{"formula": "RbTmO2", "sg": "R-3m", "case": "interstitial oxygen (O_i), in the growth that favours it most", "xc": "r²SCAN with HSE06 band edges", "formation energy ΔEf with the Fermi level at the center of the bandgap [eV]": 2.27}
{"formula": "Sr2Sc2(B2O5)(BO3)2", "sg": "P-1", "case": "substitutional nitrogen on the oxygen site (N_O), site 1a at 0 0 0, in the growth that favours it most", "xc": "r²SCAN with HSE06 band edges", "remark": "further charges may be stable", "formation energy ΔEf with the Fermi level at the center of the bandgap [eV]": 1.37}
{"formula": "AgCuGa2Se4", "sg": "I-4", "case": "silver-on-copper antisite (Ag_Cu), in the growth that favours it most", "xc": "r²SCAN with HSE06 band edges", "formation energy ΔEf with the Fermi level at the center of the bandgap [eV]": 0.02}
{"formula": "ZnIn2Te3Se", "sg": "P1", "case": "zinc vacancy defect (v_Zn), in the growth that favours it most", "xc": "r²SCAN+rVV10 with HSE06 band edges", "remark": "further charges may be stable", "formation energy ΔEf with the Fermi level at the center of the bandgap [eV]": 0.89}
{"formula": "BaGaAlTe4", "sg": "P4/nbm", "case": "substitutional nitrogen on the tellurium site (N_Te), in the growth that favours it most", "xc": "r²SCAN+rVV10 with HSE06 band edges", "remark": "further charges may be stable", "formation energy ΔEf with the Fermi level at the center of the bandgap [eV]": 3.73}
{"formula": "CdZn4Se5", "sg": "R3m", "case": "selenium-on-zinc antisite (Se_Zn), site 3a at 0 0 0.8, in the growth that favours it most", "xc": "r²SCAN with HSE06 band edges", "remark": "further charges may be stable", "formation energy ΔEf with the Fermi level at the center of the bandgap [eV]": 1.61}
{"formula": "CuHg2AlSe4", "sg": "I-4", "case": "mercury vacancy defect (v_Hg), site 2c at 0 0.5 0.25, in the growth that favours it most", "xc": "r²SCAN+rVV10 with HSE06 band edges", "formation energy ΔEf with the Fermi level at the center of the bandgap [eV]": 0.99}
{"formula": "Sr2ZnWO6", "sg": "P21/c", "case": "interstitial H, in the growth that favours it most", "xc": "r²SCAN with HSE06 band edges", "remark": "The perfect crystal gains by a distortion that a defect or a carrier set off in another calculation, so it is probably unstable at 0 K, and these numbers are for the undistorted form", "formation energy ΔEf with the Fermi level at the center of the bandgap [eV]": 0.61}